Ag5AuSn2 in Pbam by r2SCAN → tin 5p occupation number per atom 3.1, centre of gravity of the occupied Sn 5p states with respect to the Fermi energy -3.48 eV
Ta3SeBr7 in P3m1 by r2SCAN+rVV10 shifted to the HSE06 gap → ordinary-ray index of refraction at a wavelength of 589 nm 2.33, index of refraction for c-polarized light (589 nm) 2.76
CaMn2NAs in Cmcm by LDA (remark: not the ground state; doubtful: it includes the strain energy of another functional's geometry) → enthalpy of formation -0.81 eV atom⁻¹
YPt2B2C in I4/mmm by HSE06 (remark: without LO-TO splitting) → highest optical phonon frequency at Γ 1387 1/cm